Simulation summary

Dy3CuGeSe7 in P63, Mg on Dy's site; r2SCAN with HSE06 band edges (remark: further charges may be stable; 4f levels left out); acceptor ionization energy (-1/0) 0.43 eV; trap depth Ec − Et (-1/0) 1.61 eV
ZrCuGe in P4/nmm, (001) surface, 6.7 Å film; DFT-PBEsol; WF 3.55 eV
HfCaO3 in Cmcm, no. 63; DFT-r2SCAN; mean Bader effective charge QB of Ca 1.61 e; mean Bader effective charge QB of Hf 2.69 e; mean Bader effective charge QB of O -1.43 e
ordered KVBr2.5Cl0.5 in Amm2, no. 38, on the lattice of Rb2V2Br5Cl; DFT-r2SCAN; minimum optical phonon frequency ω_min at the Γ point (imaginary modes negative) -32.77 1/cm
BaSbO4B in Pnma, no. 62, hole carriers; HSE06+SOC; Seebeck coefficient α for a doping density of 1e+18/cm³ at 300 K 745 μV/K; Seebeck coefficient α for a doping density of 1e+19/cm³ at 300 K 546 μV/K; Seebeck coefficient α for a doping density of 1e+20/cm³ at 300 K 347 μV/K; Seebeck coefficient α for a doping density of 1e+21/cm³ at 300 K 145 μV/K
TeF4 in P212121, no. 19; DFT-r2SCAN; crystal density 4.33 g cm⁻³; energy relative to competing phases -191 meV per atom; cohesive energy per atom 3.39 eV atom⁻¹; vs experiment: density = 4.21 g/cm³ (orthorhombic, single crystal, from lattice constants, X-ray diffraction)
EuCa2BaSb2O in I4mm, no. 107; r2SCAN+rVV10; calculated band-gap energy (incl. SOC) 0.00 eV
In2BiYO6 in P21/m, no. 11; r2SCAN+rVV10; calculated lowest direct bandgap 3.31 eV
PtMoTi2 in P4/mmm, no. 123; DFT-r2SCAN; lightness (L*) 83; CIELAB a* 3; CIELAB b* (+ yellow, − blue) 5; chroma in the CIE L*a*b* colour space 5
TlK in P63/mmc, no. 194, hole carriers; r2SCAN+SOC (remark: The undoped crystal's own electrons and holes change the coefficient by 10 μV/K or more up to 10²⁰ per cm³ at 300 K, up to 10²⁰ at 600 K and up to 10²⁰ at 900 K, and the second set's often at heavier doping and lower temperature too. Those values, of which some even have their sign reversed, hang on the overlap, and on giving electrons and holes the same relaxation time. r2SCAN can close a real gap); Seebeck coefficient α for a doping density of 1e+18/cm³ at 300 K 29 μV/K; Seebeck coefficient α for a doping density of 1e+19/cm³ at 300 K 66 μV/K; Seebeck coefficient α for a doping density of 1e+20/cm³ at 300 K 124 μV/K; Seebeck coefficient α for a doping density of 1e+21/cm³ at 300 K 40 μV/K
Rh5CoS8 in F-43m, no. 216; DFT-r2SCAN; elastic stiffness C11 181 GPa; elastic stiffness C12 74.5 GPa; elastic stiffness C44 47.6 GPa
Zr6Pd5Zn in P-1; DFT-r2SCAN; Zr 4d PDOS per atom integrated over occupied states 3.0; barycentre of the filled part of the Zr 4d band referenced to the Fermi energy -2.11 eV; Pd 4d PDOS per atom integrated over occupied states 9.2; barycentre of the filled part of the Pd 4d band referenced to the Fermi energy -3.79 eV; Zn 3d PDOS per atom integrated over occupied states 9.9; barycentre of the filled part of the Zn 3d band referenced to the Fermi energy -7.31 eV
Mg2Ge3O8 in C2/m; r2SCAN, averaged at 300 K, over all directions; avg. mh* 4.47 m_e
Sc2MnTeO8 in Cmmm, no. 65, at 600 K; r2SCAN+U; median mean free path of heat carriers 21 nm; median heat-carrier speed 3.9 km s⁻¹; κ-weighted median phonon relaxation time 5.2 ps
SnNb8 in Fmmm, no. 69; DFT-r2SCAN (remark: without LO-TO splitting); highest optical phonon frequency at Γ 221 1/cm
Al20Ti2La in Fd-3m, no. 227; SCAN; ΔHf -0.27 eV atom⁻¹